Simulation summary

At the DFT (r2SCAN) level, Ba2Sn8Sb in P-1 shows a Sb NQCC (absolute value) of 356 MHz and a highest Sb NQR frequency of 105 MHz.
According to DFT (r2SCAN), MnPd2Cu in I4/mmm has a Pd NQCC (absolute value) of 83.6 MHz, a highest Pd NQR frequency of 25.1 MHz, an electric field gradient Vzz at Cu of -1.80 ×10²¹ V/m², an asymmetry parameter of the electric field gradient at Cu of 0.00, a Cu NQCC (absolute value) of 9.60 MHz and a highest Cu NQR frequency of 4.80 MHz.